First-principles data

| Formula | Theory | Cell volume V (32 atoms) [Å³] | Volume per atom [Å³] |
|---|---|---|---|
| Au3Zn (R2) | r2SCAN+rVV10 | 522.9 | 16.34 |